Simulation summary

- tetragonal Sr₄GeP₄ (space group P4₂/nmc, no. 137): r2SCAN with spin–orbit coupling r²SCAN bandgap including SOC 0.57 eV
- C7H16N2O9 (space group P21212): r2SCAN with spin–orbit coupling r²SCAN bandgap including SOC 3.81 eV
- orthorhombic strontium niobium oxide SrNb₂O₄ (space group Pbcm, no. 57): r2SCAN with spin–orbit coupling r²SCAN bandgap including SOC 1.34 eV
- tetragonal Hg₆TlSe₄Br₅ (space group I4/m, no. 87): r2SCAN with spin–orbit coupling r²SCAN bandgap including SOC 2.01 eV